DFT results

| compound | symmetry | method | E_ads of CO (HSE06+D4) [eV] |
|---|---|---|---|
| (001) TiPt2Cu surface | Pmmn | the study of adsorption in HSE06+D4 (starting from r2SCAN's structures) | -1.23 |